DFT results

## orthorhombic barium diiodide (Pnma)
PBE results
cell volume V: 528.1 Å³
number of formula units Z: 4